{"compound": "KLiSbH", "space_group": "P4/nmm", "method": "r2SCAN+rVV10", "D_calc [g/cc]": 2.88, "formation energy ΔE_cp relative to the most competing phases [meV per atom]": 122, "E_coh [eV atom⁻¹]": 2.32}